First-principles data

Ge1 Pd8 Te2 (C2/m, no. 12) by r²SCAN → hyperbolic spectral bandwidth Δ(ħω) 0.00 eV, mean interband ε″ (800–2500 nm) 36
Ag4 Ga3 La2 Mg1 (P-4m2, no. 115) by r²SCAN → hyperbolic spectral bandwidth Δ(ħω) 0.00 eV, mean interband ε″ (800–2500 nm) 35
Zr3Au2Al (P4/mmm) by r²SCAN → hyperbolic spectral bandwidth Δ(ħω) 0.00 eV, mean interband ε″ (800–2500 nm) 36
Bi5 In1 La2 (Cmmm, no. 65) by r2SCAN+rVV10 → hyperbolic spectral bandwidth Δ(ħω) 0.00 eV, mean interband ε″ (800–2500 nm) 57
Au1 Pd4 Sc5 (P4/mmm, no. 123) by r²SCAN → hyperbolic spectral bandwidth Δ(ħω) 0.00 eV, mean interband ε″ (800–2500 nm) 11
Ge3 La2 Pt4 Zn1 (P-4m2, no. 115) by r²SCAN → hyperbolic spectral bandwidth Δ(ħω) 0.00 eV, mean interband ε″ (800–2500 nm) 34
YMgAl (P-62m) by r²SCAN → hyperbolic spectral bandwidth Δ(ħω) 0.00 eV, mean interband ε″ (800–2500 nm) 42